Calculated properties

1. Ca2TiMoO6 (P-1): r2SCAN+U mean phonon frequency ⟨ω⟩ for Ca atoms 205 1/cm, mean phonon frequency ⟨ω⟩ for Ti atoms 300 1/cm, mean phonon frequency ⟨ω⟩ for Mo atoms 253 1/cm, mean phonon frequency ⟨ω⟩ for O atoms 411 1/cm
2. P63/mmc C(0001) on I41/a CaMoO4(001): r2SCAN+rVV10 (remark: this method failed a lab check: work of separation) interfacial work of separation 0.27 J/m²
3. Cu2ZrSe2S (C2/m): r2SCAN shifted to the HSE06 gap refractive index at 589 nm for light polarized along b 3.40, refractive index at 589 nm in a direction 16° from the a axis 3.47, n (λ = 589 nm, E at 23° to c) 3.95
4. NiRuSn4 (I4/mcm): r²SCAN density of states at the Fermi energy 0.41 per eV per atom
5. GaPt<sub>2</sub>Ti<sub>2</sub>Sb (No. 122): r²SCAN 298 K rms displacement ⟨u_c²⟩^(1/2) of antimony atoms 0.067 Å, u<sub>rms</sub>,⊥c(Sb, 298 K) 0.066 Å
6. SnSr<sub>4</sub>NaSe<sub>3</sub>S (No. 59): r²SCAN formation energy from the elements -1.93 eV/atom
7. In$_4$AlGaP$_2$As$_4$ (Cm), (001)-plane biaxial strain: +1.5%: HSE06 theoretical E<sub>g</sub> (direct) 0.728 eV, elastic strain energy 5.084 meV per atom, average in-plane stress (tensile positive) 2.070 GPa
8. nickel(IV) oxide (NiO<sub>2</sub>) (No. 166): r2SCAN+U modulus of rigidity 43 GPa, modulus of elasticity 105 GPa
9. 6H hexagonal perovskite Ta<sub>2</sub>SrBa<sub>3</sub>O<sub>9</sub>(10-13) slab: r²SCAN (remark: may be polar) surface energy σ 1.02 J/m²
10. In<sub>2</sub>GdO<sub>4</sub> (No. 157): r²SCAN crystal density 7.17 g/cc, energy relative to the most stable decomposition products 64 meV per atom, atomization energy per atom 5.25 eV/atom, D(E<sub>F</sub>) 0.05 per eV per atom
11. La<sub>2</sub>Mg<sub>2</sub>Sb<sub>2</sub>N (No. 139): HSE06 theoretical band gap E<sub>g</sub> 0.00 eV
12. Nb3O7F (Cm): r²SCAN formation energy from the elements -2.96 eV/atom
13. Mn<sub>8</sub>NbTi<sub>3</sub> (No. 156): r²SCAN (remark: metallic, and in good metals electrons carry most of the heat) B/G 0.90, longitudinal wave speed c<sub>L</sub> 5.80 km s⁻¹, transverse elastic wave velocity v<sub>t</sub> 3.88 km s⁻¹, Debye velocity 4.24 km s⁻¹, Debye characteristic temperature 520 K, lower limit of lattice thermal conductivity 1.3 W/(m·K)
14. AlZn<sub>5</sub>Y<sub>2</sub> (No. 63): r²SCAN principal EFG component V<sub>zz</sub> at the Al site 0.37 ×10²¹ V/m², η of the EFG at Al 0.43, magnitude of the Al quadrupole coupling constant 1.31 MHz, highest nuclear quadrupole resonance frequency of aluminum 0.380 MHz
15. IrHoGe<sub>2</sub> (No. 71), at 600 K: r²SCAN frequency at which the normalised accumulated lattice thermal conductivity reaches 50% 45 1/cm, frequency at which the normalised accumulated lattice thermal conductivity reaches 90% 106 1/cm
16. ZnPd<sub>6</sub>Ta (No. 123), at 12 GPa: r²SCAN volume 14.1 Å^3/atom
17. Cu<sub>3</sub>Sc<sub>2</sub> (No. 43): r²SCAN (remark: metallic, and in good metals electrons carry most of the heat) B/G 4.47, longitudinal wave speed c<sub>L</sub> 4.76 km s⁻¹, transverse elastic wave velocity v<sub>t</sub> 1.98 km s⁻¹, Debye velocity 2.24 km s⁻¹, Debye characteristic temperature 264 K, lower limit of lattice thermal conductivity 0.76 W/(m·K)
18. MgV3O8 (Cm): r2SCAN+U magnetization 0.085 T
19. K2Sc2Bi2S (I4/mmm): r2SCAN+rVV10 magnitude of the Sc quadrupole coupling constant 22.3 MHz, highest nuclear quadrupole resonance frequency of scandium 4.48 MHz, principal EFG component V<sub>zz</sub> at the Bi site -5.77 ×10²¹ V/m², η of the EFG at Bi 0.00, magnitude of the Bi quadrupole coupling constant 58.9 MHz, highest nuclear quadrupole resonance frequency of bismuth 9.81 MHz
20. FeMnN<sub>2</sub> (No. 122): r²SCAN real part of the dielectric function at 633 nm 6.6, imaginary part of the relative permittivity at 633 nm 14
21. Pb5SeS4 (C2/m): HSE06 theoretical band gap E<sub>g</sub> 0.79 eV
22. Pt<sub>3</sub>Nb<sub>2</sub>Ta (No. 51): r²SCAN unscreened Drude ħω_p 4.81 eV, smallest eigenvalue of the unscreened plasma frequency tensor 3.20 eV, first (lowest) plasmon energy 13.72 eV, LSPR quality factor −ε′/ε″ (λ = 633 nm) 0.17, solar-weighted absorptance of an optically thick sample 36 %, VLT (10 nm film) 15 %
23. corundum (aluminium oxide), vacancy–carbon complex (V<sub>Al</sub>–C<sub>Al</sub>): HSE06 (remark: v_Al can rearrange into a lower defect) complex binding energy (E<sub>F</sub> = E<sub>v</sub> + E<sub>g</sub>/2, > 0 is attractive) 2.41 eV, complex binding energy (neutral pair from neutral constituents, > 0 is attractive) 5.23 eV
24. Fm-3m Pt(100)/I4/mmm Ba<sub>2</sub>ZrO<sub>4</sub>(001) interface: r2SCAN+rVV10 shortest distance across the interface 2.09 Å, interface dipole 4.01 eV
25. SnGa<sub>4</sub>Sb<sub>2</sub>Te (No. 121), temperature: 600, carriers: electrons, doping: 19: strained cells' stresses (r2SCAN+rVV10) longitudinal elastic constant supplied to AMSET 92 GPa
26. N<sub>2</sub>H<sub>8</sub>NaVF<sub>6</sub> (No. 12): r2SCAN + SOC orbital moment μ<sub>L</sub> of V for b-axis magnetisation -0.043 Bohr magnetons
27. beta-Ta (P42/mnm): PBEsol bulk modulus B 207 GPa; vs measured: Ta (phase not stated): bulk modulus 200 GPa (measurement temperature between 1 and 300 K)
28. C<sub>6</sub>H<sub>6</sub>N<sub>4</sub>O<sub>4</sub> (No. 9): r2SCAN+rVV10 number of 2p electrons per carbon atom in filled states 2.6, occupied C 2p band centre relative to the VBM -5.53 eV, number of 1s electrons per hydrogen atom in filled states 0.5, occupied H 1s band centre relative to the VBM -6.93 eV, number of 2p electrons per oxygen atom in filled states 4.4, occupied O 2p band centre relative to the VBM -4.11 eV
29. cubic perovskite rubidium magnesium trifluoride: r²SCAN effective mass of electrons 0.48 m₀
30. CdMg<sub>3</sub>GeO<sub>6</sub> (No. 160): PBEsol volume 12.4 Å^3/atom
31. ZnIrRhTi (No. 216): r²SCAN (remark: metallic, and in good metals electrons carry most of the heat) B/G 2.16, longitudinal wave speed c<sub>L</sub> 5.55 km s⁻¹, transverse elastic wave velocity v<sub>t</sub> 2.97 km s⁻¹, Debye velocity 3.31 km s⁻¹, Debye characteristic temperature 410 K, lower limit of lattice thermal conductivity 1.1 W/(m·K)
32. Pt8AgAu (P2/m): SevenNet-l3i5 (machine-learned potential) G<sub>VRH</sub> 50.18 GPa, Young's modulus E in the Hill approximation 139.5 GPa, Voigt-Reuss-Hill Poisson ratio ν<sub>VRH</sub> 0.390, polycrystalline P-wave velocity 3.800 km s⁻¹, speed of sound (shear waves, polycrystal) 1.614 km s⁻¹, elastic Debye temperature θ<sub>D</sub> 215.2 K